Crystal	Symmetry	Functional	Result
PdCu2Ag	Cmmm	DFT-r2SCAN	interband part of Im ε(ω) at a photon energy of 0.5 eV 8.1; interband part of Im ε(ω) at a photon energy of 0.75 eV 13; interband part of Im ε(ω) at a photon energy of 1 eV 24; interband part of Im ε(ω) at a photon energy of 1.25 eV 28; interband part of Im ε(ω) at a photon energy of 1.5 eV 23; interband part of Im ε(ω) at a photon energy of 2 eV 14
Zr2Pd2Ga3	C2/m	DFT-r2SCAN	interband part of Im ε(ω) at a photon energy of 3 eV 13; interband part of Im ε(ω) at a photon energy of 5 eV 10
V8Cr2Ir	C2/m	DFT-r2SCAN	interband part of Im ε(ω) at a photon energy of 3 eV 28; interband part of Im ε(ω) at a photon energy of 5 eV 9.0
ZrIrPtIn	I-4m2	DFT-r2SCAN	interband part of Im ε(ω) at a photon energy of 3 eV 18; interband part of Im ε(ω) at a photon energy of 5 eV 14